When Al2TaO4N (Pnma) is calculated with DFT-r2SCAN, the magnetic moment is 0.0 μB/atom.

We ran r2SCAN+rVV10 on orthorhombic RhZn3As3 (Pca2_1) and found that its magnetic moment is 0.0 μB/atom.

We ran r2SCAN+rVV10 on tetragonal IrPt2 (P4/nmm) and found that its magnetic moment is 0.0 μB/atom.

We ran DFT-PBEsol on hexagonal UHg2 (P6/mmm) (+3.6% equibiaxial strain in (0001), other strain components zero) and found that its magnetic moment is 1.1 μB/atom.